Computed values

Within r²SCAN, Sr2Ga2Sn3 in Cmcm is found to have a width of hyperbolic range of 0.00 eV and a mean interband ε2 from 800 to 2500 nm of 38.